DFT results

Bi3SbSeTe5 (space group Cm) / SevenNet-l3i5+D3(BJ) (machine-learned potential) / volume of the unit cell (Z = 2): 645.0 Å³ / volume per atom: 32.25 Å³
Pt3STeSe4 (space group P1, #1) / r2SCAN+D3(BJ) / unit cell volume: 191.1 Å³ / number of formula units Z: 1 / volume per atom: 21.23 Å³